| compound | symmetry | case | theory | remark | result |
|---|---|---|---|---|---|
| Al<sub>2</sub>Si<sub>2</sub>O<sub>7</sub> | C2/c, #15 | point defect Vac<sub>O</sub>, site 8f at 0.21 0.42 0.11, in the growth that favours it most | r²SCAN with HSE06 band edges | further charges may be stable | defect formation energy at mid-gap 1.57 eV |
| amorphous Sn<sub>33.33</sub>O<sub>66.67</sub> | - | point defect O<sub>i</sub> | HSE | this method missed its lab check; a learned potential made the glass; often inside a band | site-to-site standard deviation of the vertical transition level (-1 → -2) relative to the valence band maximum 0.13 eV |
| Sr<sub>2</sub>MnTeO<sub>6</sub> | I4/m, #87 | - | HSE | - | calculated lowest direct bandgap 2.48 eV; calculated band gap including spin-orbit coupling 2.49 eV |
| R-3 SbI3(0001) on C2/c LuNbO4(22-1) | - | - | r²SCAN+rVV10 with HSE06 band edges | - | valence band offset of SbI<sub>3</sub> with respect to LuNbO<sub>4</sub> 2.27 eV; conduction band offset of SbI<sub>3</sub> with respect to LuNbO<sub>4</sub> -0.75 eV |
| ordered LaGa<sub>1.5</sub>Al<sub>2.5</sub> | Ibam, #72 | - | r²SCAN | - | cell volume per atom 20.7 Å^3/atom |
| příbramite (CuSbSe<sub>2</sub>) | Pnma, #62 | hole-type charge carriers | r²SCAN + spin-orbit coupling | The undoped crystal's own electrons and holes change the coefficient by 10 μV/K or more up to 10¹⁸ per cm³ at 600 K and up to 10²⁰ at 900 K, and the second set's often at heavier doping and lower temperature too. Those values, of which some even have their sign reversed, hang on the gap, and on giving electrons and holes the same relaxation time. r2SCAN usually makes a gap too narrow | peak thermoelectric power factor per relaxation time at 300 K 11 ×10¹⁰ W/(m K² s); peak thermoelectric power factor per relaxation time at 600 K 30 ×10¹⁰ W/(m K² s); peak thermoelectric power factor per relaxation time at 900 K 48 ×10¹⁰ W/(m K² s) |
| WTe3O12 | P-1 | - | HSE | - | calculated band gap 3.51 eV |
| Ca<sub>3</sub>Zn<sub>2</sub>P<sub>4</sub> | C2/m, #12 | - | r²SCAN | - | density of states at the Fermi level 0.062 per eV per atom |
| KScSe<sub>2</sub> | R-3m, #166 | neutral point defect H<sub>i</sub>, 28-atom cell | r²SCAN | - | greatest distance moved by any host atom 0.210 angstrom |
| HfFe<sub>2</sub>Ge | Fm-3m, #225 | - | r²SCAN | - | m<sub>h</sub>* (harmonic average over directions) 0.316 mₑ; modulus of rigidity (Hill average) 127.2 GPa; isotropic Young's modulus in the Voigt–Reuss–Hill (VRH) scheme 319.9 GPa; elastic constant C<sub>11</sub> 397.6 GPa; elastic constant C<sub>12</sub> 130.7 GPa |
| W2FeNi6 | C2/m | - | r²SCAN | - | bulk resistivity times mean free path along the axis where the product is largest 22.3 ×10⁻¹⁶ Ω m² |
| BaCu<sub>2</sub>Ni | R3m, #160 | - | PET-OMat-S (machine-learned potential) | without LO-TO splitting | highest phonon wavenumber at q = 0 (without LO–TO splitting) 231 cm-1 |
| SiSeS | C2/m, #12 | (30-1) surface | r²SCAN+rVV10 | - | E<sub>surf</sub> 0.13 J/m^2 |
| Na<sub>2</sub>CrPa<sub>2</sub>Se<sub>6</sub> | P-1, #2 | - | r²SCAN+rVV10 shifted to the HSE06 gap | - | calculated energy difference ΔE (absorption onset minus band gap) 0.02 eV; E<sub>onset</sub> (direct absorption, α = 10/μm) 3.43 eV; direct absorption coefficient at 589 nm 5.2 per μm; theoretical maximum power conversion efficiency of a 0.5 μm thick solar cell from direct absorption 20.8 % |
| Ba<sub>2</sub>Ca<sub>2</sub>SbBiS | I4mm, #107 | - | GGA-PBEsol | - | bulk modulus B 37 GPa |
| dolomite CaMg(CO<sub>3</sub>)<sub>2</sub> | R-3, #148 | point defect Vac<sub>Mg</sub> | r²SCAN with HSE06 band edges | further charges may be stable | charge-state transition level (-2/-1) referenced to the VBM 2.63 eV; charge-state transition level (-2/-1) under the CBM 4.58 eV |
| PbBi<sub>2</sub>Te<sub>4</sub> | R-3m, #166 | temperature: 300 | r²SCAN+rVV10 | - | τ<sub>4ph</sub>⁻¹/τ<sub>tot</sub>⁻¹ for heat-carrying modes (r2SCAN-BTE, T = 300 K) 8.9 %; phonon mean free path at 50% cumulative lattice thermal conductivity at 300 K (BTE, r2SCAN) 31.2 nm |
| Ge-for-Ga substitution at the Pt/GaAs interface, Pt(001) on GaAs(001) | - | 1.56×10¹⁴ per cm² | HSE | an idealized interface; the same calculation in r2SCAN failed its lab check on Si and Ge | electron Schottky barrier height 0.86 eV; p-type Schottky barrier height 0.49 eV |
| La2CuZn5 | Cmcm | - | r²SCAN | - | real part of the dielectric function at 633 nm -7.3; imaginary part of the relative permittivity at 633 nm 16 |
| Fe<sub>6</sub>Rh<sub>5</sub>Pt | P2/m, #10 | - | r²SCAN | - | μ<sub>0M</sub> 1.84 T; spin polarization ratio at the Fermi level -72 % |
| MnCu<sub>5</sub> | Cmmm, #65 | - | r²SCAN | - | volume-normalized absorption cross section of a small nanosphere in water (400–700 nm) 19 μm²/μm³; volume-normalized absorption cross section of a small nanosphere in water (700–1350 nm) 4.5 μm²/μm³ |
| ErCoSn | Pnma, #62 | - | r²SCAN | - | maximum sphere-projected spin moment m<sub>s</sub> without 4f moments 1.57 μ_B; mean spin splitting ⟨ΔE<sub>s</sub>⟩ of the filled bands (topmost 1 eV) 0.044 eV; average spin splitting in the lowest 1 eV of unoccupied states 0.063 eV; energy by which the best altermagnetic configuration is favored over the best non-altermagnetic one 8.3 meV per magnetic atom |
| RbCeAuS<sub>3</sub> | Cmcm, #63 | - | r²SCAN+rVV10 | - | valence-band separation E<sub>v1</sub> − E<sub>v2</sub> 0.02 eV |
| Mg4AuGa | P4/mmm | - | r²SCAN | - | unscreened Drude plasma energy 5.90 eV; lowest of the three principal unscreened plasma energies 5.28 eV; energy of the lowest plasmon mode 10.84 eV; −ε<sub>1</sub>/ε<sub>2</sub> at 633 nm 1.4; percentage of solar radiation absorbed by an opaque slab 27 %; visible light transmittance of a 10 nm film 43 % |
| Cs<sub>2</sub>LaBiS<sub>4</sub> | P2/m, #10 | - | r²SCAN0 | - | calculated E<sub>g</sub> (direct) 3.763 eV |
| MAX-phase Zr<sub>2</sub>InN(0001) deposited on orthorhombic indium phosphate (001) | - | - | r²SCAN+rVV10 with HSE06 band edges | this method failed a lab check: a barrier's change between two metals on one substrate | electron injection barrier 0.354 eV; hole injection barrier 4.17 eV |
| Tl<sub>3</sub>SbS<sub>3</sub> | R3m, #160 | - | r²SCAN + spin-orbit coupling | The undoped crystal's own electrons and holes change the coefficient by 10 μV/K or more up to 10¹⁸ per cm³ at 900 K, and the second set's often at heavier doping and lower temperature too. Those values hang on the gap, and on giving electrons and holes the same relaxation time. r2SCAN usually makes a gap too narrow. HSE06 gives these bands a gap of 1.58 eV | intrinsic σ/τ along the a axis at 900 K 0.0028 ×10¹⁸ per Ω m s; c-axis electrical conductivity per relaxation time σ/τ of the undoped material at 900 K 0.0050 ×10¹⁸ per Ω m s |
| Y3Al5O12 | Ia-3d | Cr migration by the interstitial mechanism, garnet, charge +3, unpaired electrons: 3 | r²SCAN | - | migration barrier in all three dimensions 1.42 eV |
| CaSn(BO<sub>3</sub>)<sub>2</sub> | R-3, #148 | point defect H<sub>i</sub> | HSE | - | charge-state transition level (-1/+1) referenced to the VBM 4.21 eV; charge-state transition level (-1/+1) under the CBM 1.67 eV |
| ThLi2I6 | P-31c, no. 163 | - | r²SCAN+rVV10 | - | ⟨q<sub>Bader</sub>⟩(Li) 0.91 e; ⟨q<sub>Bader</sub>⟩(Th) 2.25 e; ⟨q<sub>Bader</sub>⟩(I) -0.68 e |
| Hf<sub>2</sub>NiPt<sub>5</sub> | Pbam, #55 | - | r²SCAN | - | unscreened Drude plasma energy 2.33 eV; energy of the lowest plasmon mode 13.57 eV; interband transition threshold 0.56 eV; percentage of solar radiation absorbed by an opaque slab 44 %; visible light transmittance of a 10 nm film 13 %; width of the photon-energy range with hyperbolic dispersion 0.00 eV |
| Zn3WN4 | Pmn21 | - | r²SCAN | - | cell volume per atom 12.2 Å^3/atom |